At the r2SCAN+DMFT at 600 K with a fixed double counting level, LiNiN (space group P-6m2, No. 187) (double counting: fixed, bands: r2scan, kelvin: 600) shows a DMFT magnetic-ion character of the band-edge states (lesser of the two edge values, 0 if there is no gap or a broad band defines it) of 0.00 %. At the PBEsol+DMFT at 300 K with a fixed double counting level, CoNiCu3 (space group R3m, No. 160) (double counting: fixed, bands: pbesol, kelvin: 300) shows a DMFT magnetic-ion character of the band-edge states (lesser of the two edge values, 0 if there is no gap or a broad band defines it) of 0.00 %. According to r2SCAN+DMFT at 600 K, V2O3 (space group Pbcn) (double counting: following, kelvin: 600) has a DMFT magnetic-ion character of the band-edge states (lesser of the two edge values, 0 if there is no gap or a broad band defines it) of 91 %. At the PBEsol+DMFT at 600 K with a fixed double counting level, Ti2Co (space group Fd-3m, No. 227) shows a DMFT magnetic-ion character of the band-edge states (lesser of the two edge values, 0 if there is no gap or a broad band defines it) of 0.00 %. At the PBEsol+DMFT at 600 K with a fixed double counting level, YZrCo4 (space group F-43m, No. 216) (double counting: fixed, bands: pbesol, kelvin: 600) shows a DMFT magnetic-ion character of the band-edge states (lesser of the two edge values, 0 if there is no gap or a broad band defines it) of 0.00 %. At the r2SCAN+DMFT at 600 K with a fixed double counting level, Y4CoTe (space group R3m, No. 160) (double counting: fixed, bands: r2scan, kelvin: 600) shows a DMFT magnetic-ion character of the band-edge states (lesser of the two edge values, 0 if there is no gap or a broad band defines it) of 0.00 %. According to PBEsol+DMFT at 600 K with a fixed double counting, Co4Ga (space group R-3m, No. 166) has a DMFT magnetic-ion character of the band-edge states (lesser of the two edge values, 0 if there is no gap or a broad band defines it) of 0.00 %. According to r2SCAN+DMFT at 600 K with a fixed double counting, Ti3V2Mn3 (space group R3m) (double counting: fixed, bands: r2scan, kelvin: 600) has a DMFT magnetic-ion character of the band-edge states (lesser of the two edge values, 0 if there is no gap or a broad band defines it) of 0.00 %. At the r2SCAN+DMFT at 600 K with a fixed double counting level, Li6Ni2CuN3 (space group R-3, No. 148) (double counting: fixed, bands: r2scan, kelvin: 600) shows a DMFT magnetic-ion character of the band-edge states (lesser of the two edge values, 0 if there is no gap or a broad band defines it) of 0.00 %.